{"formula": "orthorhombic HgZnS₂", "sg": "Pmc2₁", "xc": "r2SCAN", "Pugh's ratio B/G": 2.93, "longitudinal wave velocity [km/s]": 4.01, "shear sound velocity [km/s]": 1.94, "average sound velocity [km/s]": 2.18, "Debye temp. [K]": 230, "minimum lattice thermal conductivity [W/mK]": 0.55}
{"formula": "monoclinic zinc orthophosphate", "sg": "P2₁/c", "xc": "r2SCAN", "Pugh's ratio B/G": 2.27, "longitudinal wave velocity [km/s]": 5.63, "shear sound velocity [km/s]": 2.97, "average sound velocity [km/s]": 3.32, "Debye temp. [K]": 442, "minimum lattice thermal conductivity [W/mK]": 1.3}